crystal & symmetry & method & film extinction coefficient at 248 nm & 248 nm refractive index (RI) of the film \\
\hline
SrCa3Te4 & Pm-3m & r2SCAN with the gap of HSE06, with independent particles & 1.45 & 2.82 \\
MgCd$_{2}$ZnTe$_{4}$ & No. 121 & r2SCAN with the gap of HSE06, with independent particles & 1.94 & 3.18 \\